DFT results

| Formula | Symmetry | Theory | Result |
|---|---|---|---|
| MoNa2OF5 | No. 107 | PBEsol | unit-cell volume 295.3 Å³; number of atoms in the cell 18; volume per atom 16.40 Å³ |
| W3Ta | No. 71 | rev-vdW-DF2 | unit-cell volume (8 atoms) 130.7 Å³ |
| rh-diindium trioxide | - | PBE | unit-cell volume (hexagonal axes, 30 atoms) 397.3 Å³; volume per atom 13.24 Å³ |
| Sn2Ti3Zr3Si | No. 189 | PBEsol | unit-cell volume (9 atoms) 173.4 Å³; volume per atom 19.27 Å³ |
| Cs2NaRhCl6 | Fm-3m | r2SCAN | unit-cell volume (40 atoms) 1088 Å³ |
| Ti3Ru | P4/mmm | HSE06 | unit-cell volume (Z = 1) 62.73 Å³; volume per atom 15.68 Å³ |
| CdBeZr | No. 63 | r2SCAN | unit-cell volume (12 atoms) 208.9 Å³ |
| YLaSb | No. 129 | HSE06 | unit-cell volume (Z = 2) 187.0 Å³ |
| PdLiNaF5 | No. 15 | r2SCAN | unit-cell volume 426.6 Å³; number of formula units Z 4; volume per atom 13.33 Å³ |
| disilver sulfide (Ag2S) | No. 63 | r2SCAN | unit-cell volume (Z = 4) 244.4 Å³; volume per atom 20.37 Å³ |
| Hf2MgN3 | No. 164 | r2SCAN | unit-cell volume 67.86 Å³; number of formula units Z 1; volume per atom 11.31 Å³ |
| RePt3 | P63/mmc | r2SCAN | unit-cell volume 120.6 Å³; number of atoms in the cell 8 |
| orthorhombic GeS | Pnma | rev-vdW-DF2 | unit-cell volume (Z = 4) 166.5 Å³ |
| YGe2 | Cmcm | r2SCAN | unit-cell volume (12 atoms) 258.4 Å³ |
| NpY2O6 | No. 71 | r2SCAN+rVV10 | unit-cell volume (18 atoms) 222.3 Å³ |
| ScLuSe2 | No. 166 | PET-MAD-S 1.6 (machine-learned potential) | unit-cell volume (hexagonal axes) 255.3 Å³; number of formula units Z 3 |
| CdZn3Ru2Ti6 | No. 107 | r2SCAN | unit-cell volume 372.1 Å³; number of formula units Z 2; volume per atom 15.50 Å³ |
| CrMg3O5 | No. 129 | PBE+U | unit-cell volume 207.5 Å³; number of atoms in the cell 18 |
| Mo3WSe8 | No. 187 | r2SCAN+rVV10 | unit-cell volume 247.8 Å³; number of formula units Z 1; volume per atom 20.65 Å³ |
| Ge2CSi5 | No. 6 | GFN1-xTB (tight binding) | unit-cell volume 155.8 Å³; number of formula units Z 1 |
| InAl2GaO6 | Cm | PBE | unit-cell volume 225.6 Å³; number of formula units Z 2 |
| BaSb2Te4 | R-3m | rVV10 | unit-cell volume (hexagonal axes, Z = 3) 773.9 Å³ |
| C5Si3 | No. 156 | PET-OMAD-S (machine-learned potential) | unit-cell volume (8 atoms) 73.38 Å³ |
| LiNi | No. 221 | HSE06 | unit-cell volume 21.79 Å³; number of formula units Z 1 |